DFT results

Crystal & Symmetry & Case & experiment & Method & Remark & Result \\
\hline
TaCoIr2 & P4/mmm & - & - & r²SCAN & - & plasma frequency 4.00 eV; Fermi velocity vF (rms) 4.27 ×10⁵ m/s; electrical resistivity times electron MFP 14.4 ×10⁻¹⁶ Ω m²; lowest plasma frequency ωp 3.72 eV; plasma frequency along the direction where it is highest 4.51 eV; resistivity–mean free path product along the best axis 10.6 ×10⁻¹⁶ Ω m² \\
LaCuI4 & P4/nbm & - & - & r2SCAN+D4 & - & theoretical density 5.46 g/cm^3; ΔE vs. competing phases 35 meV/atom \\
Co3B7O13Cl & R3c & - & - & r2SCAN+U & - & magnitude of CQ(Cl) 4.52 MHz; highest Cl NQR frequency 2.26 MHz \\
HfCr2Al4 & I4/mmm & - & - & r²SCAN & - & solar absorptance αs (opaque) 47 %; visible light transmittance of a 10 nm film 23 %; hyperbolic spectral bandwidth Δ(ħω) 0.00 eV; average interband contribution to Im(ε) in the 800–2500 nm range 33 \\
β-LiAsSe2 & - & Se on the As site & - & r2SCAN with HSE06 band edges & - & FWHM at 300 K of the luminescence from electron capture by a centre of charge 0 0.28 eV \\
Na3Ac2UTe6 & C2/m & - & - & r2SCAN+rVV10 & - & average Bader volume of Na 10.5 Å3; average Bader volume of Ac 27.2 Å3; average Bader volume of U 25.0 Å3; average Bader volume of Te 52.0 Å3 \\
RhCo2Al3 & P4/mmm & neutral vacant Rh site, 24 atoms per supercell & - & PBEsol & - & N(E) within ~0.4 eV of EF 0.481 states/eV per atom; spin polarization around the Fermi energy 6.59 %; net spin magnetic moment per cell 1.048 μB; largest atomic spin magnetic moment 0.185 μB \\
MgCd2S3 & Imm2 & holes & - & r2SCAN+SOC & - & thermopower at 900 K for a doping level of 1e+18 cm⁻³ 768 μV K⁻¹; thermopower at 900 K for a doping level of 1e+19 cm⁻³ 570 μV K⁻¹; thermopower at 900 K for a doping level of 1e+20 cm⁻³ 373 μV K⁻¹; thermopower at 900 K for a doping level of 1e+21 cm⁻³ 188 μV K⁻¹ \\
BAs(001) covered by TiSi & - & - & - & r²SCAN & - & specific interface energy γi 1.32 J/m² \\
Ru3Ni3GeSi5 & P4mm & - & - & PBEsol & - & bulk elastic modulus 207 GPa \\
MnV5Cl12 & C2/m & (001) surface & - & r2SCAN+U+rVV10 & - & surface energy γ 0.1 J/m² \\
Ni3Cu & I4/mmm & - & - & r²SCAN & - & ε2 at 3 eV excluding the intraband (Drude) term 9.9; ε2 at 5 eV excluding the intraband (Drude) term 4.4 \\
Hf3Zr2In3 & Pmmm & - & - & r²SCAN & - & DOS(EF) 0.81 per eV per atom \\
Ti2RhSn & P4/mmm & - & - & r²SCAN & - & 11 component of the elastic stiffness tensor in Voigt notation 180 GPa; 12 component of the elastic stiffness tensor in Voigt notation 146 GPa; 13 component of the elastic stiffness tensor in Voigt notation 118 GPa; 33 component of the elastic stiffness tensor in Voigt notation 228 GPa; 44 component of the elastic stiffness tensor in Voigt notation 82.2 GPa; 66 component of the elastic stiffness tensor in Voigt notation 91.4 GPa \\
zircon-type ZrSiO4(101) with a Ru(0001) overlayer & - & - & - & r2SCAN+rVV10 & this method failed a lab check: a work of adhesion's change between two substrates & interface separation energy 1.35 J/m²; metal–substrate work of adhesion Wa (not exceeding 2σ_metal) 1.35 J/m²; contact angle 126 deg \\
CHN5Te3 & Cc & - & - & r2SCAN+D3(BJ) & - & N(E) within ~0.4 eV of EF 0.205 states/eV per atom \\
quartz-type BPO4 & P3_121 & - & density = 3.069 g/cm³ (high-pressure trigonal, quartz form, X-ray density) & r²SCAN & - & theoretical density 3.06 g/cm^3; ΔE vs. competing phases 27 meV/atom; atomisation energy per atom 5.94 eV/atom \\
Ba6S5Te & C2/m & - & - & r²SCAN & - & directionally averaged hole effective mass (harmonic mean) 0.739 m0 \\
alpha-Ta2C & P-3m1 & hole carriers & - & HSE06+SOC & - & thermopower at 900 K for a doping level of 1e+18 cm⁻³ -78 μV K⁻¹; thermopower at 900 K for a doping level of 1e+19 cm⁻³ -78 μV K⁻¹; thermopower at 900 K for a doping level of 1e+20 cm⁻³ -78 μV K⁻¹; thermopower at 900 K for a doping level of 1e+21 cm⁻³ -64 μV K⁻¹ \\
HoP5 & P2_1/m & n-type carriers & - & HSE06 & - & thermopower at 900 K for a doping level of 1e+18 cm⁻³ -322 μV K⁻¹; thermopower at 900 K for a doping level of 1e+19 cm⁻³ -356 μV K⁻¹; thermopower at 900 K for a doping level of 1e+20 cm⁻³ -178 μV K⁻¹ \\
Tl2BeF4 & Pnma & - & - & r²SCAN & - & electron Fröhlich parameter αe 5.32; electron polaron binding energy Ep 160 meV; m*_pol (electron) 3.1 m0; average LO phonon energy 28 meV \\
CsRbIn2I4 & C2 & - & - & BLYP & doubtful: it includes the strain energy of another functional's geometry & heat of formation -1.1 eV/atom \\
non-crystalline Hf–Ta–O (26.5 at.% Hf, 5.8 at.% Ta and 67.6 at.% O) & - & - & - & r2SCAN+rVV10 & a learned potential made the glass & mass per unit volume 9.22 g/cm^3 \\
B2 HfRu & Pm-3m & holes & - & r2SCAN+SOC & The undoped crystal's own electrons and holes change the coefficient by 10 μV/K or more up to 10²¹ per cm³ at 300 K, up to 10²¹ at 600 K and up to 10²¹ at 900 K, and the second set's often at heavier doping and lower temperature too. Those values hang on the overlap, and on giving electrons and holes the same relaxation time & thermopower at 300 K for a doping level of 1e+18 cm⁻³ 5 μV K⁻¹; thermopower at 300 K for a doping level of 1e+19 cm⁻³ 5 μV K⁻¹; thermopower at 300 K for a doping level of 1e+20 cm⁻³ 5 μV K⁻¹; thermopower at 300 K for a doping level of 1e+21 cm⁻³ 5 μV K⁻¹ \\
Pt2Ge & I4/mmm & - & - & r²SCAN & - & average Bader volume of Pt 19.4 Å3; average Bader volume of Ge 11.1 Å3 \\
CsK3Cu2As2 & Pm & - & - & r2SCAN+rVV10 & - & effective hole mass along a direction 5° from the a axis 3.1 m0; hole effective mass along the b axis 3.4 m0; hole effective mass at 5° from the normal to the ab plane 17 m0 \\
Ni0.917Ca0.083Nb2O6 & Pbcn & random alloy & - & r2SCAN+U & - & V/N 11 A^3/atom \\
Fr2CsAu3Bi2 & R-3m & (0001) surface & - & r²SCAN & - & surface ionization potential (IP) 2.4 eV \\
Ca8IrSn2 & C2/m & - & - & r²SCAN & - & real part ε1 of the complex permittivity for 633 nm light 3.4; imaginary part of the dielectric function at 633 nm 16 \\
TiPdNiSn(110) & F-43m & t_film = 8.8 Å & - & HSE06 & doubtful: it includes the strain energy of another functional's geometry & surface energy γ 1.5 J/m² \\
Ti3Fe4Zn & P4/mmm & - & - & r²SCAN & - & bulk elastic modulus 120 GPa \\
Cu5FeO4 & P-1 & - & - & HSE06 & - & theoretical band gap 2.0 eV \\